First-principles data

At the r2SCAN level, CuPSe3 (#136) shows a mean Bader basin volume V_Bader of Cu of 15.2 Å3, a mean Bader basin volume V_Bader of P of 15.7 Å3 and a mean Bader basin volume V_Bader of Se of 30.8 Å3.
At the r2SCAN level, SnTiAu2 (#123) shows a mean Bader basin volume V_Bader of Au of 21.2 Å3, a mean Bader basin volume V_Bader of Ti of 11.2 Å3 and a mean Bader basin volume V_Bader of Sn of 19.9 Å3.